GGA-PBEsol predicts that Ga₆PSb₅ (space group C2) has a modulus of rigidity (Hill average) of 33.80 GPa, a Young's modulus E in the Hill approximation of 84.36 GPa, a Γ-point frequency of the computational cell's topmost phonon branch of 328.5 1/cm, a Poisson's ratio (Hill) of 0.248, a HV (empirical estimate) of 5.104 GPa and a longitudinal acoustic velocity (polycrystalline average) of 4.305 km/s.